Calculated properties

crystal	symmetry	method	result
B4PBiSb2	#25	PET-MAD-S 1.6 (machine-learned potential)	cell volume V 134.5 Å³; number of formula units Z 1; volume per atom 16.82 Å³
CrO2	I-42d	r2SCAN	cell volume 201.7 Å³; number of formula units Z 4
Rb2Ca(SeO3)2	#166	r2SCAN+rVV10	unit cell volume (hexagonal axes) 747.8 Å³; number of formula units Z 3
Dy2Zr2N3	#12	r2SCAN	volume of the unit cell 215.6 Å³; number of atoms in the cell 14